At the DFT (r2SCAN) level, Ti2FeN in R-3m shows a theoretical density of 5.694 g/cm3, an average nearest-neighbour interatomic distance of 2.225 angstrom, a lattice parameter a of 2.928 angstrom, a lattice parameter c of 19.52 angstrom and an average Fe-site bond length (12 nearest neighbors) of 2.785 angstrom.
At the DFT (r2SCAN) level, intermetallic RuAl$_3$ in P4$_2$/mnm, #136 shows a theoretical density of 4.38 g/cm3, an E$_{compound}$ − E$_{competing}$ phases of 79 meV/atom and an atomisation energy per atom of 4.79 eV atom⁻¹.
At the DFT (r2SCAN) level, the interphase boundary between Au and Ru shows a γ$_{int}$ of 1.06 J/m2 and a W$_{sep}$ of 2.66 J/m2.
According to DFT (r2SCAN), ruthenium-99 Mössbauer spectra of intermetallic RuRhPt$_2$ in I$\bar{4}$m2, #119 has a Ru IS vs. Ru metal of -0.30 mm/s, a quadrupolar coupling constant at the Ru nucleus of 0.06 mm/s, a principal EFG component V$_{zz}$ at the Ru site of 0.84 ×10²¹ V/m² and a Ru-site field-gradient asymmetry parameter of 0.00.